Computed values

| crystal | space group | method | result |
|---|---|---|---|
| GaFe₈Ge | P4/m | DFT (r2SCAN) | unit cell volume 121.8 Å³; number of formula units Z 1 |
| thallium magnesium fluoride fluoroperovskite | - | DFT (r2SCAN) | unit cell volume (5 atoms) 67.95 Å³; volume per atom 13.59 Å³ |